Simulation summary

r2SCAN gives K4LiO8Rh3 [R-3m, #166] an average atomic basin volume of potassium from Bader analysis of 15.9 Å3, an average atomic basin volume of lithium from Bader analysis of 3.2 Å3, an average atomic basin volume of rhodium from Bader analysis of 12.0 Å3 and an average atomic basin volume of oxygen from Bader analysis of 12.1 Å3.